BCa₂ClN₂ (space group R3̄m); r²SCAN; total magnetic moment per atom 0.0 μB per atom
Li2MgPdF6 (space group P1); r²SCAN; density of states effective mass for electrons 19 m_0; 300 K effective density of conduction-band states N_C 2.1e+21 cm^-3; splitting between the lowest and second-lowest conduction bands 3.70 eV; m_h* 14 m_0; density of states effective mass of holes 17 m_0; valence band effective density of states N_v at 300 K 1.7e+21 cm^-3